Computed values

K3Er2SbTe6 in C2/m; r²SCAN+rVV10 shifted to the HSE06 gap (remark: 4f levels left out); calculated optical absorption onset relative to Eg 0.11 eV; direct absorption edge (α = 10 μm⁻¹) 2.62 eV; direct contribution to the absorption coefficient at 589 nm 0.00 per μm; ideal solar cell efficiency for a 0.5 μm thick absorber with direct absorption only 10.0 %
MnFeO3 in Ibca; r²SCAN+U shifted to the HSE06 gap; calculated optical absorption onset relative to Eg 0.32 eV; direct absorption edge (α = 10 μm⁻¹) 3.47 eV; direct contribution to the absorption coefficient at 589 nm 0.00 per μm; ideal solar cell efficiency for a 0.5 μm thick absorber with direct absorption only 6.1 %